{"formula": "Au₂LaCa₂", "sg": "P4/mbm, #127", "xc": "r2SCAN", "imaginary part of the interband dielectric function at 0.5 eV": 64, "imaginary part of the interband dielectric function at 0.75 eV": 45, "imaginary part of the interband dielectric function at 1 eV": 38, "imaginary part of the interband dielectric function at 1.25 eV": 28, "imaginary part of the interband dielectric function at 1.5 eV": 18, "imaginary part of the interband dielectric function at 2 eV": 13}